At the rVV10 level, Co$_{2}$ThSi$_{2}$ in I4/mmm, no. 139 shows a total magnetic moment of 0.96 μB per formula unit.
According to DFT (PBEsol), V$_{3}$HfSe$_{8}$ in P1, no. 1 (remark: another spin order may be lower) has a total magnetic moment of 3.04 μB per formula unit.
According to optB86b-vdW, 3R-TaSe2 in R3m has a total magnetic moment of 0.00 μB per formula unit.
According to DFT (r2SCAN), MoV$_{2}$SrO$_{8}$ in C2/m, no. 12 (remark: another spin order may be lower) has a total magnetic moment of 2.00 μB per formula unit.
At the DFT (PBE) level, B2 CoFe in Pm-3m shows a total magnetic moment of 4.54 μB per formula unit.
According to PBEsol+SOC, RuCu$_{2}$Br$_{6}$ in R$\bar{3}$, no. 148 (remark: another spin order may be lower) has a total magnetic moment of 1.98 μB per formula unit.
At the DFT (r2SCAN) level, Y$_{2}$O$_{2}$Te in Pnma, no. 62 shows a total magnetic moment of 0.00 μB per formula unit.
According to r2SCAN+rVV10, Zn$_{2}$AsCl in I$\bar{4}$2d, no. 122 has a total magnetic moment of 0.00 μB per formula unit.
At the DFT (r2SCAN) level, NbTaCsS$_{4}$ in Cmm2, no. 35 shows a total magnetic moment of 0.00 μB per formula unit.
According to LAK, HfCo5 in F-43m has a total magnetic moment of 8.26 μB per formula unit.
According to DFT (r2SCAN), Zr$_{7}$Y$_{3}$Si$_{8}$ in P1, no. 1 has a total magnetic moment of 0.00 μB per formula unit.
At the DFT (PBE) level, InMnNi$_{2}$ in Fm$\bar{3}$m, no. 225 shows a total magnetic moment of 4.27 μB per formula unit.
At the DFT (PBE) level, antiperovskite Fe$_{4}$N shows a total magnetic moment of 9.97 μB per formula unit.
According to LDA+U, MgZnV2O6 in Amm2 (remark: another spin order may be lower) has a total magnetic moment of 2.0 μB per formula unit.
According to hybrid DFT (HSE06), RhSrO$_{4}$ in C2/c, no. 15 (remark: another spin order may be lower) has a total magnetic moment of 3.00 μB per formula unit.
At the DFT (PBEsol) level, Pd2Ni5 in C2/m (remark: another spin order may be lower) shows a total magnetic moment of 4.02 μB per formula unit.
According to DFT (r2SCAN), MgSc$_{2}$N in P6$_{3}$/mmc, no. 194 has a total magnetic moment of 0.00 μB per formula unit.
At the r2SCAN+rVV10 level, MnCuOF$_{2}$ in C2/m, no. 12 shows a total magnetic moment of 0.00 μB per formula unit.
At the DFT (PBEsol) level, AuFe$_{4}$Tb in F$\bar{4}$3m, no. 216 (remark: another spin order may be lower) shows a total magnetic moment of 15.17 μB per formula unit.
According to r2SCAN+rVV10, Sn$_{2}$Mn in I4/mcm, no. 140 has a total magnetic moment of 0.00 μB per formula unit.
According to HSE06+D3, SnRb$_{2}$TeSe$_{2}$ in C2/m, no. 12 has a total magnetic moment of 0.00 μB per formula unit.
According to DFT (r2SCAN), Nb6Fe16Al4Si3 in I4/mmm has a total magnetic moment of 0.00 μB per formula unit.
According to DFT (PBEsol), Ir$_{3}$Mn$_{3}$Mo$_{3}$Si$_{2}$Ge in Imm2, no. 44 (remark: another spin order may be lower) has a total magnetic moment of 6.43 μB per formula unit.
According to vdW-DF2, ZnCdMnO$_{3}$ in P$\bar{3}$m1, no. 164 (remark: not the ground state) has a total magnetic moment of 4.93 μB per formula unit.